Simulation summary

r²SCAN+rVV10 predicts that monoclinic F₈Sn₂Zr (space group No. 12) has a principal component of the electric field gradient at the zirconium site of 2.04 ×10²¹ V/m², an EFG asymmetry parameter η at the Zr site of 0.49, a magnitude of the Zr quadrupole coupling constant of 8.69 MHz, a Zr NQR frequency ν_NQR (highest line) of 2.50 MHz, a principal component of the electric field gradient at the tin site of -23.4 ×10²¹ V/m² and an EFG asymmetry parameter η at the Sn site of 0.17.
r2SCAN gives CuGe12Si16P3 (space group P1) a principal component of the electric field gradient at the copper site of -2.38 ×10²¹ V/m², an EFG asymmetry parameter η at the Cu site of 0.56, a magnitude of the Cu quadrupole coupling constant of 12.6 MHz and a Cu NQR frequency ν_NQR (highest line) of 6.64 MHz.